Compound  Space group  Functional  Result
Ga₄PN₃  P4̄3m, No. 215  PBE  unit cell volume (8 atoms) 110.6 Å³
Ba7Hf4O13  I4/mmm  r2SCAN  unit cell volume 898.6 Å³; number of atoms in the cell 48; volume per atom 18.72 Å³
Dy3Al5O12  Ia-3d  HSEsol  unit cell volume 1690 Å³; number of atoms in the cell 160
LuTeF  Cmcm, No. 63  PET-MAD-S 1.6+D3(BJ) (machine-learned potential)  unit cell volume (12 atoms) 276.4 Å³
TaTe₂Se₂  Pma2, No. 28  MACE-MPA-0 (machine-learned potential)  unit cell volume (Z = 2) 264.7 Å³
Ba₄MgSe₅  R3̄m, No. 166  HSE06  unit cell volume (hexagonal axes) 986.9 Å³; number of formula units Z 3
Sr₂NbSnO₆  P4/mmm, No. 123  SevenNet-l3i5 (machine-learned potential)  unit cell volume (10 atoms) 139.1 Å³; volume per atom 13.91 Å³
TiZn₂Al₅  C2/m, No. 12  r2SCAN  unit cell volume 253.4 Å³; number of formula units Z 2
Sr₃S₂Cl₂  C2/m, No. 12  r²SCAN+rVV10  unit cell volume 440.3 Å³; number of formula units Z 2
Ge₅SiN₈  F4̄3m, No. 216  PBE  unit cell volume 556.4 Å³; number of formula units Z 4
W₂Mo₂C₃  P6₃/mmc, No. 194  r2SCAN  unit cell volume 158.1 Å³; number of atoms in the cell 14; volume per atom 11.29 Å³
NaBaAlWO₆  P1, No. 1  r2SCAN  unit cell volume (Z = 2) 271.8 Å³